r2SCAN gives trigonal AgZnAl intermetallic (P3m1) a calculated electronic band gap with the voids filled by Li atoms of 0.00 eV.